First-principles data

## KCuS (space group Pnma), K vacancy, in the growth that favours it most
r2SCAN+rVV10 with HSE06 band edges results
remark: further charges may be stable
formation energy in the 0 charge state with the Fermi level at the valence band maximum: 1.74 eV
formation energy in the -1 charge state with the Fermi level at the valence band maximum: 2.71 eV

## As3 S1 Sc4 (space group Cmmm, No. 65), +2% (001) biaxial strain
PET-MAD-S 1.6 (machine-learned potential) results
lowest ω_opt(Γ) (< 0 if imaginary): 101.0 cm⁻¹